crystal & symmetry & method & result \\
\hline
K$_{6}$HgO$_{2}$ & P-31m, trigonal & r²SCAN+rVV10 & minimum potassium–oxygen bond distance d$_{min}$ 2.60 angstrom; minimum potassium–mercury bond distance d$_{min}$ 3.62 angstrom \\
WRh2Ir & Amm2 & DFT-r2SCAN & minimum rhodium–iridium bond distance d$_{min}$ 2.69 angstrom; closest Rh–Rh contact distance 2.69 angstrom; minimum tungsten–rhodium bond distance d$_{min}$ 2.69 angstrom \\
Fe$_{5}$NiPt$_{6}$ & Cmmm, orthorhombic & DFT-r2SCAN & minimum iron–platinum bond distance d$_{min}$ 2.62 angstrom; minimum nickel–platinum bond distance d$_{min}$ 2.63 angstrom; closest Fe–Fe contact distance 2.64 angstrom \\
α-silver vanadium trioxide & C2/c, monoclinic & DFT-r2SCAN & minimum vanadium–oxygen bond distance d$_{min}$ 1.66 angstrom; minimum silver–oxygen bond distance d$_{min}$ 2.21 angstrom \\
Cs$_{4}$Ca$_{3}$InCl$_{12}$ & Im-3m, cubic & r²SCAN+rVV10 & minimum calcium–chlorine bond distance d$_{min}$ 2.68 angstrom; minimum indium–chlorine bond distance d$_{min}$ 2.70 angstrom; minimum cesium–chlorine bond distance d$_{min}$ 3.81 angstrom \\
Ca5GaBr5 & C2/m & r²SCAN+rVV10 & minimum calcium–gallium bond distance d$_{min}$ 2.82 angstrom; minimum calcium–bromine bond distance d$_{min}$ 2.98 angstrom \\
V$_{6}$InSn & Pm-3, cubic & DFT-r2SCAN & closest V–V contact distance 2.51 angstrom; minimum vanadium–tin bond distance d$_{min}$ 2.81 angstrom; minimum vanadium–indium bond distance d$_{min}$ 2.82 angstrom \\
Y3GaSe2 & Immm & DFT-r2SCAN & minimum yttrium–gallium bond distance d$_{min}$ 2.88 angstrom; minimum yttrium–selenium bond distance d$_{min}$ 2.91 angstrom \\